First-principles data

With r²SCAN+rVV10, we obtain for Ca₄CoHf₅Ti₅TaO₂₈ in P1, #1 a ΔHf of -3.46 eV per atom. Calculations on RaAg₂GeS₄ in I-42m, #121 with r²SCAN+rVV10 yield a ΔHf of -0.91 eV per atom. Calculations on CH₆MnN₁₀ in P2₁/c, #14 with r²SCAN+rVV10 yield a ΔHf of 0.04 eV per atom. With r²SCAN+rVV10, we obtain for RbAsF6 in R-3 a ΔHf of -2.69 eV per atom. With MACE-MPA-0 (machine-learned potential), we obtain for NbMoN in P4/nmm a ΔHf of -0.68 eV per atom. Calculations on C5H10Br2O2 in P21/c with r²SCAN+rVV10 yield a ΔHf of -0.35 eV per atom. Calculations on Ba₂ScMg₃Sn₄ in P-4m2, #115 with r2SCAN yield a ΔHf of -0.60 eV per atom. Calculations on Pb4Mg3Se2Te5 in R3m with HSE06 yield a ΔHf of -0.64 eV per atom.